Calculated properties

Q: What does HSE06 + SOC give for mobile electrons in IrGeP (space group Pmn2_1)?
A: The largest ratio of power factor to scattering time at 300 K with a thermopower of at least 100 μV/K in magnitude is 8.7 ×10¹⁰ W/(m K² s).

Task: estimate the HISS result for MgB2GeN4 (space group I-42m) (uniaxial strain ε = -1.2% along [100]).
Answer: calculated minimum vertical band gap 5.267 eV